{"compound": "CoS₂O₈", "space_group": "P1", "method": "DFT-HSE06", "computed band gap [eV]": 1.41}
{"compound": "InCl₃", "space_group": "C2/m", "method": "optB86b-vdW", "computed band gap [eV]": 3.30}